{"compound": "BrN3", "space_group": "Pmc21", "method": "vdW-DF2", "unit cell volume (8 atoms) [Å³]": 202.2}
{"compound": "Ti2InN", "space_group": "R-3m", "method": "DFT-HSE06", "unit cell volume (hexagonal axes, Z = 3) [Å³]": 169.6}
{"compound": "CuInS4Ta2", "space_group": "P3m1", "method": "r2SCAN+rVV10", "unit cell volume [Å³]": 146.2, "number of formula units Z": 1}
{"compound": "Cr3In2Mn3", "space_group": "P-4m2", "method": "DFT-r2SCAN", "unit cell volume [Å³]": 133.2, "number of formula units Z": 1, "volume per atom [Å³]": 16.65}
{"compound": "GeHfNi", "space_group": "Pnma", "method": "DFT-r2SCAN", "unit cell volume (Z = 4) [Å³]": 181.6}
{"compound": "Mg3SiGe2N6", "space_group": "P31m", "method": "PET-OMAD-S (machine-learned potential)", "unit cell volume [Å³]": 139.3, "number of atoms in the cell": 12}
{"compound": "Ba2CrMoO6", "space_group": "Fm-3m", "method": "DFT-r2SCAN", "unit cell volume (Z = 4) [Å³]": 510.4, "volume per atom [Å³]": 12.76}
{"compound": "ScAlAs2", "space_group": "R-3m", "method": "PET-OMAD-S (machine-learned potential)", "unit cell volume (hexagonal axes) [Å³]": 228.4, "number of formula units Z": 3}
{"compound": "Hf10La4S20Se6Sr2Tl", "space_group": "C2/m", "method": "DFT-r2SCAN", "unit cell volume (Z = 2) [Å³]": 2188}
{"compound": "AgRhS2", "space_group": "P3m1", "method": "DFT-PBEsol", "unit cell volume (Z = 1) [Å³]": 70.03, "volume per atom [Å³]": 17.51}
{"compound": "AlIn2N4Sc", "space_group": "R3m", "method": "DFT-PBEsol", "unit cell volume (hexagonal axes) [Å³]": 268.0, "number of formula units Z": 3, "volume per atom [Å³]": 11.17}
{"compound": "AgCu2HfLiS2Te2", "space_group": "Cmm2", "method": "DFT-r2SCAN", "unit cell volume (Z = 2) [Å³]": 427.7}
{"compound": "rock-salt SnSb", "space_group": "Fm-3m", "method": "WC", "unit cell volume [Å³]": 226.7, "number of formula units Z": 4, "volume per atom [Å³]": 28.33}
{"compound": "Mg6Sc7Zr", "space_group": "Amm2", "method": "PET-MAD-S 1.6 (machine-learned potential)", "unit cell volume [Å³]": 667.4, "number of atoms in the cell": 28}
{"compound": "Ge2PdSrZn", "space_group": "I-4m2", "method": "DFT-r2SCAN", "unit cell volume [Å³]": 197.6, "number of atoms in the cell": 10}
{"compound": "Ba3FeO6Ru", "space_group": "R-3c", "method": "PBE+U", "unit cell volume (hexagonal axes, 66 atoms) [Å³]": 1033}